{"formula": "Ni₇Sb₃", "sg": "C2/m", "xc": "r²SCAN", "formation energy [eV per atom]": -0.03}
{"formula": "CrIr₃", "sg": "Pm3̄m", "xc": "SevenNet-0 (machine-learned potential)", "formation energy [eV per atom]": -0.26}
{"formula": "Na₂Zn₂Si₂O₇", "sg": "Ama2", "xc": "r²SCAN", "formation energy [eV per atom]": -2.42}
{"formula": "Mg₂ZnCdTe₄", "sg": "Pm", "xc": "r²SCAN", "formation energy [eV per atom]": -0.80}
{"formula": "RhGaAl₂", "sg": "Cmcm", "xc": "r²SCAN", "formation energy [eV per atom]": -0.58}
{"formula": "K₂GeSeTe", "sg": "P2₁/m", "xc": "PET-MAD-S 1.6 (machine-learned potential)", "formation energy [eV per atom]": -0.89}
{"formula": "SrZn₂MoN₄", "sg": "Pmn2₁", "xc": "r²SCAN", "formation energy [eV per atom]": -0.60}
{"formula": "1T-GeI₂", "experimental value": "formation enthalpy = -92 kJ/mol (298 K)", "xc": "r2SCAN+D4", "formation energy [eV per atom]": -0.31}
{"formula": "ZrSnTe₃", "sg": "Pnma", "xc": "HSE", "formation energy [eV per atom]": -0.74}
{"formula": "K₂TlPO₄", "sg": "I4̄2m", "xc": "SevenNet-l3i5+D3(BJ) (machine-learned potential)", "formation energy [eV per atom]": -2.00}
{"formula": "B₂Al₂PAs₃", "sg": "Cm", "xc": "PET-OMat-S+D3(BJ) (machine-learned potential)", "formation energy [eV per atom]": -0.05}
{"formula": "MgHf3N4", "sg": "Pm-3m", "xc": "PET-MAD-S 1.6 (machine-learned potential)", "formation energy [eV per atom]": -1.83}